Simulation summary

[OFR2] B2 CoGa (space group Pm-3m): cell volume V = 23.00 Å³, number of atoms in the cell = 2
[DFT-r2SCAN] delta-TaNi3: conventional cell volume (Z = 2) = 95.68 Å³